ThRu₃B₂ (#191) / r²SCAN / nearest-neighbour bond length d(Ru–B) 2.21 angstrom / shortest Th–Th distance 3.08 angstrom